First-principles data

palladium(II) chloride (PdCl2) in C2/c was studied in optB86b-vdW, where its total spin moment per formula unit equals 0.00 μB.

Within PBE, BiRuLa2O6 in Fm-3m (remark: another spin order may be lower) is found to have a total spin moment per formula unit of 1.00 μB.

Cu6Tl2Te7 in Immm was studied in r2SCAN, where its total spin moment per formula unit equals 0.00 μB.

Fe24AsSe3S20 in Cmm2 was studied in r2SCAN, where its total spin moment per formula unit equals 0.00 μB.

Nb4CsO10 in P21/c was studied in r2SCAN (remark: the magnetic order is undecided), where its total spin moment per formula unit equals 0.94 μB.

Within r2SCAN, Tl4ZnCs in Cmcm is found to have a total spin moment per formula unit of 0.00 μB.

Zn2Pd6B in I4/m was studied in r2SCAN, where its total spin moment per formula unit equals 0.00 μB.

GaAlN2 in Pna21 was studied in HSE06, where its total spin moment per formula unit equals 0.00 μB.

CuLi2Sb in F-43m was studied in PBEsol, where its total spin moment per formula unit equals 0.00 μB.

Ni2CoFe in R-3m was studied in PBE (remark: another spin order may be lower), where its total spin moment per formula unit equals 5.38 μB.

Ru2DyBP in Cmcm was studied in r2SCAN (remark: another spin order may be lower), where its total spin moment per formula unit equals 4.91 μB.

HgMn2C in R-3m was studied in PBEsol (remark: another spin order may be lower), where its total spin moment per formula unit equals 4.24 μB.

Within r2SCAN, Rh2FeAl in Fm-3m is found to have a total spin moment per formula unit of 4.53 μB.

Within r2SCAN, AlIr2Lu in Fm-3m is found to have a total spin moment per formula unit of 0.00 μB.

BeCo2Si in P4/mmm was studied in r2SCAN, where its total spin moment per formula unit equals 0.00 μB.

AlCo2Ba2F11 in P32 was studied in r²SCAN+U, where its total spin moment per formula unit equals 0.00 μB.

Within PBEsol, lanthanum oxyorthosilicate (La2SiO5) in P21/c is found to have a total spin moment per formula unit of 0.00 μB.

Ti3LaBaRbO9 in Cm was studied in PBEsol, where its total spin moment per formula unit equals 0.00 μB.

CsCoHP3O10 in C2 was studied in r²SCAN+U, where its total spin moment per formula unit equals 0.00 μB.

MnCoY2O6 in R-3 was studied in HSE06 (remark: another spin order may be lower), where its total spin moment per formula unit equals 4.0 μB.

Within PBE, HgNiF3 in Pm-3m (remark: another spin order may be lower) is found to have a total spin moment per formula unit of 2.09 μB.

Within r2SCAN, ZnIr2Mn in Fm-3m (remark: not the ground state) is found to have a total spin moment per formula unit of 3.24 μB.

Within r2SCAN, K20NaGe5O4 in F-43m is found to have a total spin moment per formula unit of 0.00 μB.

Within HSE06, Ag3Te2 in C2/m is found to have a total spin moment per formula unit of 0.00 μB.

Be2CaN2 in I4/mcm was studied in r2SCAN, where its total spin moment per formula unit equals 0.00 μB.

HgWI6 in P42/mcm was studied in r²SCAN+rVV10, where its total spin moment per formula unit equals 0.00 μB.

Within LDA, PdMn2SSe2 in P3m1 (remark: another spin order may be lower) is found to have a total spin moment per formula unit of 7.78 μB.

Within r²SCAN+rVV10, MgPSe2S in C2/m is found to have a total spin moment per formula unit of 0.00 μB.

VNbFeO6 in P42nm was studied in r²SCAN+U, where its total spin moment per formula unit equals 0.00 μB.

Within HSE06, V2HfO6 in C2/m (remark: the magnetic order is undecided) is found to have a total spin moment per formula unit of 2.00 μB.

calcium iron hydride (Ca2FeH6) in Fm-3m was studied in PBE, where its total spin moment per formula unit equals 0.00 μB.

Within PBEsol, BeReTi2 in Pmma is found to have a total spin moment per formula unit of 0.00 μB.